DFT results

CrTiAs2 in P-3m1 by optPBE-vdW -> net magnetic moment 0.00 μB/formula unit
HfTaTi2O8 in C2/m by DFT-HSE06 (remark: another spin order may be lower) -> net magnetic moment 1.00 μB/formula unit
Sc3In in Pm-3m by DFT-PBE -> net magnetic moment 1.54 μB/formula unit
Cr2GaC in P63/mmc by OFR2 (remark: in its own antiferromagnetic order) -> net magnetic moment 0.00 μB/formula unit
Mn2Se3 in R-3c by DFT-PBEsol -> net magnetic moment 0.00 μB/formula unit
Bi3Sb in R3m by r2SCAN+rVV10 -> net magnetic moment 0.00 μB/formula unit
AuO2 in P21/c by DFT-r2SCAN -> net magnetic moment 0.00 μB/formula unit
MgZr16CdC8Te6 in Pm by DFT-r2SCAN -> net magnetic moment 0.00 μB/formula unit
Ni4O5 in C2/m by DFT-r2SCAN -> net magnetic moment 2.00 μB/formula unit
BaZnSi in P63/mmc by optB86b-vdW -> net magnetic moment 0.00 μB/formula unit
NiPdGe in P4/nmm by DFT-r2SCAN -> net magnetic moment 0.00 μB/formula unit
Fe2HgZn4 in P2/m by DFT-PBE -> net magnetic moment 0.00 μB/formula unit
LuB3C3 in P-62m by r2SCANh -> net magnetic moment 0.00 μB/formula unit
UPdSb in P63/mmc by DFT (LDA) -> net magnetic moment 2.21 μB/formula unit
RbMnF5 in Pmc21 by PBE+U (remark: another spin order may be lower) -> net magnetic moment 3.00 μB/formula unit
Sc11Ru4Sn9 in Cmmm by DFT-r2SCAN -> net magnetic moment 1.49 μB/formula unit
La3Cu4Zn4 in Immm by DFT-r2SCAN -> net magnetic moment 0.00 μB/formula unit
Zr2Ti4Ag3 in I4/mmm by DFT-r2SCAN -> net magnetic moment 0.00 μB/formula unit
Ir2S3 in Pbcn by r2SCAN+rVV10 -> net magnetic moment 0.00 μB/formula unit
PbTi3O7 in I-4m2 by r2SCANh -> net magnetic moment 0.00 μB/formula unit
CuO in Pbcm by r2SCAN+U+rVV10 -> net magnetic moment 0.00 μB/formula unit
MnCoCl2Br2 in C2/m by DFT-PBE (remark: not the ground state) -> net magnetic moment 7.98 μB/formula unit
spinel ZnCr2Se4 by MS2 -> net magnetic moment 6.00 μB/formula unit
VBeSi in P63/mmc by DFT-r2SCAN -> net magnetic moment 1.22 μB/formula unit